Formula & Symmetry & Theory & Remark & σ/τ (undoped, 600 K) [×10¹⁸ per Ω m s] & σ/τ (undoped, 900 K) [×10¹⁸ per Ω m s] \\
\hline
RbCu3S2 & C2/m & r2SCAN+SOC & The undoped crystal's own electrons and holes change the coefficient by 10 μV/K or more up to 10¹⁹ per cm³ at 900 K, and the second set's often at heavier doping and lower temperature too. Those values hang on the gap, and on giving electrons and holes the same relaxation time. r2SCAN usually makes a gap too narrow. HSE06 gives these bands a gap of 1.54 eV & 0.0035 & 0.074 \\